DFT results

Q: What does BLYP give for the (001) surface of Rh2WO6 (space group P42/mnm) (9.0 Å film)?
A: The workfunction is 4.08 eV.

Task: estimate the AM05 result for PdNb$_3$ (space group Cmmm).
Answer: mean Fermi speed 4.445 10⁵ m/s

Q: What does PET-OMat-S (machine-learned potential) give for Cd$_2$BeSeTe$_2$ (space group I-4m2)?
A: The ΔE$_f$ is -0.45 eV atom⁻¹.

Task: estimate the r²SCAN result for PbSr$_3$F$_8$ (space group I4/mmm).
Answer: 1D u$_{rms}$(Sr) at 0 K 0.040 Å, 1D u$_{rms}$(Pb) at 0 K 0.034 Å and 1D u$_{rms}$(F) at 0 K 0.065 Å

Task: estimate the r²SCAN with HSE06 band edges result for a S vacancy defect (v$_{\mathrm{S}}$) in ZnSr$_2$S$_3$ (space group Pnma) (4c site (0.37, 0.25, 0.57), most favorable growth conditions for this defect) (remark: further charges may be stable).
Answer: formation energy (charge +2, Fermi level at VBM) -1.93 eV, formation energy (charge +1, Fermi level at VBM) -0.16 eV and formation energy (charge 0, Fermi level at VBM) 1.70 eV

Q: What does LDA give for IrTi$_3$ (space group Cmcm)?
A: The density of electronic states g(E) within roughly 0.2 eV on either side of the Fermi level is 1.009 states/eV per atom.

Task: estimate the r²SCAN+rVV10 result for the (111) surface plane of Zn$_2$Na$_2$S$_3$ (space group P2$_1$/c) (remark: perhaps lowered by a distortion).
Answer: surface energy σ 0.45 J/m2

Q: What does r²SCAN+rVV10 give for GaMnSe$_3$ (space group Cmc2$_1$) (at a temperature of 300 K)?
A: The 50% thermal conductivity accumulation frequency is 48 cm-1 and the 90% thermal conductivity accumulation frequency is 96 cm-1.

Task: estimate the r²SCAN result for RuTiTaO6 (space group P42nm).
Answer: cell volume per atom 11.0 Å³/atom

Task: estimate the HSE03 result for ZrCu$_3$LiTe$_4$ (space group P-43m) (strained +3.6% in shear between [001] and [110]).
Answer: calculated E$_g$^dir 2.417 eV and median energy of optical excitations 4.826 eV

Q: What does r²SCAN give for VMoCr2 (space group P4/mmm)?
A: The density of states at the Fermi energy is 0.44 per eV per atom.

Task: estimate the r²SCAN result for YbBaSi$_4$N$_7$ (space group P6$_3$mc) (at a temperature of 600 K).
Answer: cubic anharmonicity of the forces at classical thermal amplitudes as a percentage of the harmonic term 17, four-phonon percentage of the total scattering rate of heat-carrying phonons 4 and percent of lattice heat conduction due to interband phonon tunneling 8